Computed values

Within PBEsol+DMFT, tetragonal BaFe$_{2}$Se$_{4}$ [I4/m, tetragonal] (remark: not the ground state) is found to have an electronic heat capacity coefficient γ of 24.941 mJ/(mol K²).
Within r²SCAN, monoclinic SrCa$_{6}$Rh [C2/c, monoclinic] is found to have an energy above hull of 14 meV/atom, a cohesive energy of 2.62 eV/atom, a states at Fermi level of 0.69 per eV per atom, an unenhanced Sommerfeld coefficient of 12.96 mJ/(mol K²) and a density of 2.22 g/cm³.
Within r2SCAN+rVV10, Ba3Se [R-3m] is found to have an energy above hull of 79 meV/atom, a cohesive energy of 3.46 eV/atom, a states at Fermi level of 0.94 per eV per atom, an unenhanced Sommerfeld coefficient of 8.88 mJ/(mol K²) and a density of 3.85 g/cm³.
monoclinic Na$_{2}$MgRh$_{2}$O$_{6}$ [C2/m, monoclinic] was studied in r²SCAN, where its energy above hull equals 16 meV/atom, its cohesive energy equals 4.44 eV/atom, its states at Fermi level equals 0.18 per eV per atom, its unenhanced Sommerfeld coefficient equals 4.6 mJ/(mol K²) and its density equals 4.89 g/cm³.